DFT results

formula & symmetry & functional & result \\
\hline
Ti12BCSi4 & P-62m & PET-OMat-S (machine-learned potential) & unit cell volume (18 atoms) 260.7 Å³ \\
K2HfS2F2 & C2/m & DFT (r2SCAN) & volume of the unit cell (14 atoms) 298.6 Å³ \\
NiAs-type TiAs & P63/mmc & DFT-LDA & cell volume V (4 atoms) 66.56 Å³ \\
Mg2PbZrO6 & Fm-3m & DFT (r2SCAN) & volume of the conventional unit cell (40 atoms) 559.5 Å³; volume per atom 13.99 Å³ \\
Cs2GeTeSe2 & C2/m & r²SCAN+rVV10 & unit cell volume (Z = 4) 938.4 Å³; volume per atom 39.10 Å³ \\
LuAlO3 (lutetium orthoaluminate) & R3c & DFT (PBEsol) & unit-cell volume (hexagonal axes, 30 atoms) 300.7 Å³ \\
Ba4AsCl5 & Immm & DFT (r2SCAN) & conventional cell volume 732.7 Å³; number of atoms in the cell 20 \\
BiSbSe3 & R3m & PBE+D3(BJ) & unit cell volume (hexagonal axes) 406.6 Å³; number of atoms in the cell 15 \\